According to r²SCAN, HfTa₂C₂ [Immm, #71] (remark: metallic, and in good metals electrons carry most of the heat) has a K/μ of 1.58, a compressional wave velocity of 5.55 km s⁻¹, a transverse speed of sound of 3.25 km s⁻¹, an average elastic wave velocity v_m of 3.61 km s⁻¹, a θ_Debye of 449 K and a theoretical minimum κ_L of 1.2 W m-1 K-1.